Calculated properties

Task: estimate the HSE06 + spin-orbit coupling result for holes in AgGa5Te8 [C2].
Answer: maximum PF/τ at 300 K 6.2 ×10¹⁰ W/(m K² s), maximum PF/τ at 600 K 18 ×10¹⁰ W/(m K² s) and maximum PF/τ at 900 K 27 ×10¹⁰ W/(m K² s)

Task: estimate the r2SCAN+rVV10 result for KPaSSe2 [P4/mmm, #123].
Answer: main component Vzz of the EFG tensor at K -0.144 ×10²¹ V/m², EFG asymmetry parameter η at the K site 0.00, absolute value of the nuclear quadrupole coupling constant of potassium 0.210 MHz, position of the highest-frequency peak in the potassium NQR spectrum 0.105 MHz, main component Vzz of the EFG tensor at Pa -12.3 ×10²¹ V/m² and EFG asymmetry parameter η at the Pa site 0.00

Task: estimate the DFT-r2SCAN result for F8NpTl3 [Pm-3m, #221].
Answer: distance between the nearest neptunium and fluorine atoms 2.20 Å and distance between the nearest thallium and fluorine atoms 2.82 Å

Q: What does DFT-r2SCAN give for Al5Cu7Zr [Imm2, #44]?
A: The incompressibility is 141 GPa.

Q: What does DFT-r2SCAN give for CsCl-type AuTm [Pm-3m, #221]?
A: The abs. cross section per particle volume (small sphere in water, 400–700 nm) is 33 μm²/μm³ and the abs. cross section per particle volume (small sphere in water, 700–1350 nm) is 3.8 μm²/μm³.

Q: What does DFT-r2SCAN give for LaAgAs2 [Fmm2]?
A: The main component Vzz of the EFG tensor at La is 5.58 ×10²¹ V/m², the EFG asymmetry parameter η at the La site is 0.04, the absolute value of the nuclear quadrupole coupling constant of lanthanum is 27.8 MHz, the position of the highest-frequency peak in the lanthanum NQR spectrum is 5.95 MHz, the main component Vzz of the EFG tensor at Ag is -0.33 ×10²¹ V/m² and the EFG asymmetry parameter η at the Ag site is 0.33.

Q: What does DFT-r2SCAN give for the Ge4O9Ra (02-21) surface [P321, #150]?
A: The surface energy is 1.1 J/m².

Task: estimate the DFT-HSE06 result for K2NiF4-type O4Sr2Ti (+3% shear, axes [110] and [001]).
Answer: avg. NN distance rNN 2.107 Å, smallest first-neighbour distance of titanium 1.942 Å and maximum first-shell Ti–neighbour separation r_max 1.975 Å

Task: estimate the DFT-r2SCAN result for Li3MnSe6U2 [C2/m, #12].
Answer: orbital-resolved DOS at EF for Mn 3d (eV⁻¹ per Mn atom) 0.093, orbital-resolved DOS at EF for U 6d (eV⁻¹ per U atom) 0.058, orbital-resolved DOS at EF for U 5f (eV⁻¹ per U atom) 0.91 and orbital-resolved DOS at EF for Se 4p (eV⁻¹ per Se atom) 0.055

Task: estimate the r2SCAN+rVV10 result for 1L-PtTe2 on a VTe2 electrode.
Answer: rigid work of separation 0.299 J/m², interlayer spacing at the contact 3.54 Å, WF of the contact 4.83 eV and sheet-induced vacuum level shift -0.242 eV

Q: What does DFT-HSE06 give for MgO6TaV2 [P1, #1]?
A: The maximum absolute site-projected moment within V spheres is 2.08 Bohr magnetons.

Task: estimate the DFT-r2SCAN result for PtGeSe [Pca21] (remark: signs depend on the cell's orientation).
Answer: linear electrooptic coefficient r23 (electronic only) -0.18 pm/V, linear electrooptic coefficient r33 (electronic only) -1.23 pm/V, linear electrooptic coefficient r51 (electronic only) 0.39 pm/V, linear electrooptic coefficient r13 (electronic only) 0.39 pm/V and linear electrooptic coefficient r42 (electronic only) -0.18 pm/V